Simulation summary

orthorhombic Al3Ca2Ga (Pmm2, no. 25) was studied in DFT-r2SCAN (remark: metallic, and in good metals electrons carry most of the heat), where its Pugh's ductility index (B/G) equals 1.23, its compressional wave velocity equals 5.72 km s⁻¹, its transverse wave speed cT equals 3.58 km s⁻¹, its mean sound speed equals 3.94 km s⁻¹, its θD equals 414 K and its amorphous limit of the lattice thermal conductivity equals 0.89 W/(m·K). Within r2SCAN+rVV10 with HSE06 band edges, O on As's site in Ba2MgAs2 (Cmc21) (site 4a at 0 0.17 0.71) is found to have a zero-phonon line (ZPL) for hole capture at q = 0 of 1.27 eV, a lattice relaxation energy for hole capture by the 0 charge state of 0.31 eV, a ⟨ħω⟩ (h⁺ capture, initial q = 0) of 24 meV, a lower limit of the Huang-Rhys parameter for hole capture at q = 0 of 12.6, a classical barrier for nonradiative hole capture in charge state 0 of 0.74 eV and an emission peak energy for radiative hole capture in charge state 0 of 0.96 eV. monoclinic Cr2O12P3 (P2_1/c, no. 14) was studied in r2SCAN+U, where its μ_0M_s equals 0.18 T and its electron spin polarisation at εF equals 100 %. Within DFT-r2SCAN, Li3MnNb4O12 (P1) is found to have a theoretical density of 4.88 g/cm3, an energy relative to competing phases of 35 meV per atom, a cohesive energy Ec of 6.08 eV/atom and a total density of states (TDOS) at EF of 0.21 per eV per atom.